Computed values

We ran r²SCAN on tetragonal BaCu9Au4 intermetallic in I4/mcm, tetragonal and found that its 300 K resistivity of 8-nm-wide square nanowires calculated with the r²SCAN functional is 28.2 μΩ cm.